TiSnTaS6 (space group R3), freestanding sheet, 1 layer thick / r²SCAN+D3(BJ) / cleavage energy Ecl 0.35 J/m^2
BiSb3Te6 (space group Pm), freestanding sheet, 1 layer thick / PBE+D3(BJ) / cleavage energy Ecl 0.46 J/m^2
HfZrSe3Te (space group Pm), freestanding sheet, 1 layer thick / PBE+D3(BJ) / cleavage energy Ecl 0.44 J/m^2
Sn2Pt2S7Se (space group Cm), freestanding sheet, number of layers: 2 / PET-OMat-S+D3(BJ) (machine-learned potential) / cleavage energy Ecl 0.38 J/m^2